DFT results

At the DFT (PBEsol) level, Ni$_{5}$InP [#123] shows an energy of formation of -0.4 eV per atom.